Calculated properties

Within r2SCAN, Ti2Ge (P-62m, no. 189) is found to have a conventional cell volume of 146.2 Å³ and a number of formula units Z of 3.

Within PBE+D3, B2 LaHg is found to have a conventional cell volume (Z = 1) of 58.06 Å³ and a volume per atom of 29.03 Å³.

Y2RuGeSi (C2/m) was studied in r2SCAN, where its conventional cell volume (Z = 4) equals 402.6 Å³ and its volume per atom equals 20.13 Å³.

Within r2SCAN, Ba8Sr6Ir (R-3) is found to have a conventional cell volume (hexagonal axes) of 2635 Å³, a number of atoms in the cell of 45 and a volume per atom of 58.55 Å³.

Sb2RhCoO6 (P4mm, no. 99) was studied in rev-vdW-DF2, where its conventional cell volume (Z = 1) equals 118.0 Å³ and its volume per atom equals 11.80 Å³.

Within PBEsol, Ni5Cu (P-6m2) is found to have a conventional cell volume (6 atoms) of 63.28 Å³.

Within PBEsol, titania (Fd-3m, no. 227) is found to have a conventional cell volume of 582.2 Å³ and a number of formula units Z of 8.

Nb2Ga (I4/mmm, no. 139) was studied in PET-MAD-S 1.6 (machine-learned potential), where its conventional cell volume equals 104.0 Å³ and its number of atoms in the cell equals 6.